DFT results

Calculations on Cu3TaSe2S2 (Cmm2) with PET-OMAD-S+D3(BJ) (machine-learned potential) yield a unit cell volume (16 atoms) of 314.1 Å³ and a volume per atom of 19.63 Å³. With DFT (r2SCAN), we obtain for LaPd4In2 (I4/mmm, No. 139) a unit cell volume of 269.7 Å³ and a number of atoms in the cell of 14. With DFT (r2SCAN), we obtain for TiWTc (Cmcm, No. 63) a unit cell volume (Z = 4) of 182.9 Å³. Calculations on Sc7In3 (Cmmm, No. 65) with r²SCAN+rVV10 yield a unit cell volume (20 atoms) of 457.6 Å³. Calculations on RbNaBe2F6 (Immm, No. 71) with DFT (r2SCAN) yield a unit cell volume (40 atoms) of 576.4 Å³ and a volume per atom of 14.41 Å³. With MACE-MPA-0+D3(BJ) (machine-learned potential), we obtain for ordered SnS1.5Se0.5 (Cm, No. 8) a unit cell volume (12 atoms) of 275.9 Å³. Calculations on Sr2Ca2As2O (I4/mmm, No. 139) with r²SCAN+rVV10 yield a unit cell volume (14 atoms) of 339.8 Å³ and a volume per atom of 24.27 Å³. Calculations on ordered CdS0.5Se0.5 (R3m, No. 160) with PW91 yield a unit cell volume (hexagonal axes, 12 atoms) of 334.9 Å³.